| compound | space group | theory | result |
|---|---|---|---|
| ScNbC$_2$ | P6$_3$/mmc | r2SCAN meta-GGA | volume of the conventional unit cell (Z = 2) 94.19 Å³ |
| chalcopyrite ZnSnAs$_2$ | I-42d | LAK | volume of the conventional unit cell 427.8 Å³; number of atoms in the cell 16; volume per atom 26.74 Å³ |
| Ba4Sn2F | I4/mmm | r2SCAN meta-GGA | volume of the conventional unit cell (14 atoms) 540.7 Å³ |
| C$_7$H$_5$Br$_2$O$_2$Re | P2$_1$/m | r2SCAN+rVV10 | volume of the conventional unit cell 456.6 Å³; number of formula units Z 2; volume per atom 13.43 Å³ |
| fcc Ir | Fm-3m | r2SCAN meta-GGA | volume of the conventional unit cell (4 atoms) 56.92 Å³; volume per atom 14.23 Å³ |
| MnAl$_2$O$_4$ spinel | Fd-3m | PBE0 | volume of the conventional unit cell 549.9 Å³; number of formula units Z 8 |
| Co$_5$Pd$_2$ | C2/m | SevenNet-0 (machine-learned potential) | volume of the conventional unit cell 173.8 Å³; number of atoms in the cell 14 |
| LiMnSb | F-43m | r2SCAN meta-GGA | volume of the conventional unit cell (Z = 4) 269.3 Å³ |